Q: What does r2SCAN give for Ba$_2$AuP (space group #225)?
A: The unit cell volume is 489.8 Å³ and the number of atoms in the cell is 16.

Task: estimate the LDA result for KNaNb$_2$Se$_6$ (space group #35).
Answer: unit cell volume 490.0 Å³ and number of formula units Z 2